rhombohedral Sr2PI in R-3m, No. 166, at the lattice parameters of Sr2AsI / GGA-PBEsol / computed band gap E_g: 1.58 eV
Ca2InSn in Fm-3m / r²SCAN / Re ε_r at 633 nm wavelength: -9.1 / imaginary part of the dielectric constant at a wavelength of 633 nm: 10